r2SCAN run on ScZr3Co4 (#229) finished: density = 7.06 g/cm³, energy above competing phases = -1 meV/atom, cohesive energy = 5.34 eV/atom, states at Fermi level = 0.48 per eV per atom
r2SCAN run on CsCaCu3F12 (#166) finished: density = 3.49 g/cm³, energy above competing phases = 2 meV/atom, cohesive energy = 3.78 eV/atom
PBEsol run on La2RhCuAs2 (#187) finished: density = 7.77 g/cm³, states at Fermi level = 0.52 per eV per atom
r2SCAN run on LiPdCuAu (#129) finished: density = 11.30 g/cm³, cohesive energy = 3.54 eV/atom, states at Fermi level = 0.24 per eV per atom
r2SCAN+D4 run on I2O5 (iodine pentoxide) (#4) finished: density = 4.82 g/cm³; vs observed: I2O5 (P21/c): density = 5.08 g/cm³
PBEsol run on PdCuSn2 (#164) finished: density = 8.906 g/cm³, mean distance to the nearest neighbour = 2.659 Å, lattice constant a = 4.078 Å, lattice constant c = 5.275 Å, mean distance from the Cu site to its 8 nearest neighbours = 2.670 Å
r2SCAN run on SrHgF3 (I4/mmm) finished: density = 6.25 g/cm³, cohesive energy = 4.04 eV/atom
r2SCAN+U+rVV10 run on Fe2OBr4 (C2/m) finished: density = 4.07 g/cm³, energy above competing phases = 194 meV/atom
r2SCAN run on KCuFeS2 (#8) finished: density = 3.81 g/cm³, energy above competing phases = 4 meV/atom, cohesive energy = 3.89 eV/atom
PBEsol run on In2GaAs3 (#164) finished: density = 6.814 g/cm³, mean distance to the nearest neighbour = 2.742 Å, lattice constant a = 3.940 Å, lattice constant c = 9.501 Å, mean distance from the As site to its 6 nearest neighbours = 2.774 Å
r2SCAN run on half-Heusler HfRhAs (#216) finished: density = 10.72 g/cm³, cohesive energy = 5.96 eV/atom
r2SCAN run on Ba2BeO3 (#36) finished: density = 4.87 g/cm³, cohesive energy = 5.49 eV/atom
r2SCAN run on Li6BaPd (Imm2) finished: density = 2.38 g/cm³, energy above competing phases = 37 meV/atom, cohesive energy = 2.06 eV/atom, states at Fermi level = 0.40 per eV per atom
r2SCAN+rVV10 run on Rb2AgTaSe4 (#70) finished: density = 5.08 g/cm³, cohesive energy = 4.08 eV/atom
PBEsol run on YScAlN3 (P3m1) finished: density = 4.996 g/cm³, mean distance to the nearest neighbour = 2.210 Å, lattice constant a = 3.180 Å, lattice constant c = 7.701 Å, mean distance from the Al site to its 6 nearest neighbours = 2.149 Å
r2SCAN+rVV10 run on Tl2BaTe2 (R-3m) finished: density = 6.97 g/cm³, cohesive energy = 3.42 eV/atom
r2SCAN run on Ba2SrHg2 (#127) finished: density = 6.25 g/cm³, energy above competing phases = 32 meV/atom, cohesive energy = 1.82 eV/atom, states at Fermi level = 0.93 per eV per atom
r2SCAN run on HfNi2Si2 (#139) finished: density = 8.76 g/cm³, energy above competing phases = -8 meV/atom, cohesive energy = 5.78 eV/atom, states at Fermi level = 0.47 per eV per atom
r2SCAN run on PbZrF6 (Cmme) finished: density = 6.06 g/cm³, energy above competing phases = -11 meV/atom, cohesive energy = 5.23 eV/atom; vs observed: density = 5.9 g/cm³
r2SCAN run on Y3Cu2AuIn3 (P-62m) finished: density = 7.93 g/cm³, energy above competing phases = 35 meV/atom, cohesive energy = 4.01 eV/atom, states at Fermi level = 0.43 per eV per atom
PBE run on BaMnSiO4 (P63) finished: density = 4.27 g/cm³, energy above competing phases = 41 meV/atom, cohesive energy = 5.76 eV/atom
r2SCAN+U run on Cs3Fe2W9O30 (#1) finished: density = 6.50 g/cm³, energy above competing phases = 37 meV/atom
r2SCAN+rVV10 run on NaPt3B (#221) finished: density = 14.13 g/cm³, energy above competing phases = 174 meV/atom, cohesive energy = 5.45 eV/atom, states at Fermi level = 0.06 per eV per atom
r2SCAN+rVV10 run on K2PdSb2 (Cmcm) finished: density = 4.44 g/cm³, energy above competing phases = -12 meV/atom, cohesive energy = 2.95 eV/atom
r2SCAN run on InTaN2 (#122) finished: density = 7.23 g/cm³, energy above competing phases = 306 meV/atom, cohesive energy = 5.54 eV/atom
r2SCAN run on CaAgBi (#58) finished: density = 7.32 g/cm³, energy above competing phases = 31 meV/atom, states at Fermi level = 0.02 per eV per atom
r2SCAN run on LiAl7Si2N10 (#4) finished: density = 3.23 g/cm³, energy above competing phases = 21 meV/atom, cohesive energy = 5.71 eV/atom
r2SCAN+rVV10 run on Sr2IrNbO6 (#87) finished: density = 7.39 g/cm³, energy above competing phases = 3 meV/atom, cohesive energy = 6.21 eV/atom
PBE run on KH2F2(BF4) (#5) finished: density = 1.80 g/cm³, energy above competing phases = 1 meV/atom, cohesive energy = 4.29 eV/atom
PBE run on VWB2 (Amm2) finished: density = 10.87 g/cm³, cohesive energy = 7.23 eV/atom, states at Fermi level = 0.46 per eV per atom
r2SCAN+rVV10 run on BaBiS2F (P21/m) finished: density = 5.71 g/cm³, cohesive energy = 4.37 eV/atom
r2SCAN+rVV10 run on Pt2InSe3 (R-3m) finished: density = 8.95 g/cm³, energy above competing phases = 57 meV/atom, cohesive energy = 4.29 eV/atom